DFT results

At the PBEsol on HSE06 bands + SOC level, hole-type charge carriers in antifluorite lithia (remark: The power factor isn't converged with the carriers' mesh of wavevectors) shows an energy of the highest-frequency phonon mode of 91 meV.
According to r2SCAN, the strontium rhodium phosphide SrRh2P2 (space group I4/mmm, no. 139) has an energy of the highest-frequency phonon mode of 46 meV.
At the r2SCAN level, SrAuAl intermetallic (space group P2_13, no. 198) shows an energy of the highest-frequency phonon mode of 39 meV.
According to r2SCAN, the lanthanum magnesium palladium phosphide LaMgPd2P2 (space group P-3m1, no. 164) has an energy of the highest-frequency phonon mode of 41 meV.